Simulation summary

Within GGA-PBEsol, ZrRu17 (C2/m) (middle pair) (remark: doubtful) is found to have a pair interaction energy E_int (negative values indicate attraction) of -0.166 eV.